Computed values

Compound  Symmetry  Method  Sizes of spin moments (with spin-orbit coupling, Ni) [μB]
Ru5NiTa2B2  No. 127  r²SCAN  0.72